Calculated properties

MgGa5O8 (space group F-43m)
functional: r²SCAN
bulk modulus: 182 GPa

CaMg2Ni (space group Cmcm)
functional: r²SCAN
plasma frequency: 4.86 eV
rms Fermi velocity: 5.55 ×10⁵ m/s
resistivity times mean free path: 12.5 ×10⁻¹⁶ Ω m²
lowest plasma frequency: 4.18 eV
highest plasma frequency: 5.70 eV
resistivity times mean free path along best axis: 9.34 ×10⁻¹⁶ Ω m²

Ir7Cr3 (space group Amm2, orthorhombic)
functional: r²SCAN
density: 18.27 g/cm³
energy above competing phases: 67 meV/atom
cohesive energy: 6.22 eV/atom
states at Fermi level: 0.61 per eV per atom

Cu3Se2O6Cl2 (space group C2/m, monoclinic)
functional: HSE
calculated band gap: 3.24 eV

CuPdHf, thin film exposing the (110) face, ~7 Å thick, outermost Cu replaced by Mn
functional: GGA-PBEsol
mean distance to the nearest neighbour: 2.675 Å
height between the outermost atoms: 4.877 Å
distance from a replaced site to the nearest atom of the rest of the film: 2.710 Å

PtNiFe (space group Cm, monoclinic)
functional: r2SCAN + SOC
spin magnetisation: 1.29 T

ZrK3S3 (space group C2/m, monoclinic)
functional: r2SCAN+rVV10 shifted to the HSE06 gap
calculated onset above band gap: 0.24 eV
onset of direct absorption at 10 per μm: 1.50 eV
efficiency of an ideal solar cell 0.5 μm thick by direct absorption: 23.9 %

α-HgI2 (space group P42/nmc), electrons
functional: HSE06 + SOC
highest power factor over relaxation time (with a coefficient of at least 100 microvolt per K, 600 K): 4.9 ×10¹⁰ W/(m K² s)
highest power factor over relaxation time (with a coefficient of at least 100 microvolt per K, 900 K): 9.4 ×10¹⁰ W/(m K² s)

SnGa3Pd4Y2 (space group P-4m2, tetragonal)
functional: r²SCAN
remark: metallic, and in good metals electrons carry most of the heat
bulk over shear modulus: 3.87
longitudinal sound speed: 4.34 km/s
transverse sound speed: 1.90 km/s
mean sound speed: 2.15 km/s
Debye temperature: 240 K
minimum lattice thermal conductivity: 0.64 W/(m K)

ScLiRbF5 (space group C2/c, monoclinic)
functional: r²SCAN
electron density of states mass: 16 m_e
effective density of conduction states at 300 K: 1.7e+21 per cm³
distance to the next conduction band: 0.04 eV
hole mass: 17 m_e
hole density of states mass: 24 m_e
effective density of valence states at 300 K: 2.9e+21 per cm³

C18H22CoN4O16 (space group P-1)
functional: r2SCAN+rVV10
energy above hull: 428 meV/atom
cohesive energy: 4.63 eV/atom
density: 1.70 g/cm³

ordered ZnSe0.2S0.8 (space group I-4m2, tetragonal), temperature: 1200
functional: PET-MAD, by classical dynamics
mean linear thermal expansion from 300 K to 1200 K in dynamics under a universal potential: 10.4 10⁻⁶/K